## MgZn₂Be₃S₆ (magnesium zinc beryllium sulfide) (Pna2₁), (130) face
r2SCAN results
γ_surf: 0.54 J/m^2

## intermetallic CoPt₃ (Imm2)
r2SCAN results
heat of formation: -0.04 eV/atom

## intermetallic Nb₅MoMn₄ (P4/mmm)
r2SCAN results
average net Bader charge per Nb atom: 0.70 e
average net Bader charge per Mo atom: -0.62 e
average net Bader charge per Mn atom: -0.72 e

## MoPtGe (P21/m)
PBEsol results
D(E) averaged from about 0.2 eV below to about 0.2 eV above EF: 0.601 states/eV per atom
polycrystalline shear modulus in the Voigt-Reuss-Hill approximation: 55.09 GPa
Young's modulus (Voigt–Reuss–Hill average): 151.8 GPa
νH: 0.378
polycrystalline longitudinal sound velocity: 4.604 km s⁻¹
vt (polycrystal): 2.040 km s⁻¹